Computed values

[MACE-MPA-0 (machine-learned potential)] monoclinic SnZnGe2O6 (space group C2/c): unit cell volume (Z = 4) = 617.0 Å³
[LDA] monoclinic La2Zn2AlGa (space group Cm): unit cell volume = 256.3 Å³, number of formula units Z = 2